Simulation summary

DFT-PBEsol run on rhombohedral Cr2Ir2C in R-3m, #166 finished: volume of the conventional unit cell (hexagonal axes, 15 atoms) = 167.1 Å³
PBE+D3(BJ) run on tetragonal Mg4TeSSe2 in I-42m, #121 finished: unit-cell volume = 422.7 Å³, number of formula units Z = 2, volume per atom = 26.42 Å³
DFT-PBEsol run on rhombohedral ZrWCSi in R3m, #160 finished: volume of the conventional unit cell (hexagonal axes) = 171.2 Å³, number of atoms in the cell = 12
r²SCAN+D3(BJ)-ATM+SOC run on orthorhombic BaSrSnGe in Amm2, #38 finished: volume of the unit cell = 270.2 Å³, number of formula units Z = 2
EAM (force field) run on monoclinic Fe4PtNi3 in C2/m, #12 finished: volume of the unit cell (Z = 2) = 183.7 Å³
DFT-r2SCAN run on tetragonal CrCo3Ni12 in P4/mmm, #123 finished: unit cell volume (16 atoms) = 172.2 Å³
DFT-r2SCAN run on orthorhombic SrTeO4 in Pbcn, #60 finished: conventional cell volume = 370.3 Å³, number of formula units Z = 4
DFT-r2SCAN run on tetragonal LiCuIn2S4 in I-4, #82 finished: unit cell volume = 351.2 Å³, number of atoms in the cell = 16